Calculated properties

With optB86b-vdW, we obtain for HfZr3Pb2As2 [P3m1] a calculated band gap of 0.00 eV.
Calculations on NbW<sub>4</sub>Ge<sub>2</sub>Si<sub>8</sub> [I4/mmm, no. 139] with PBEsol yield a volume of 13.8 Å³ per atom.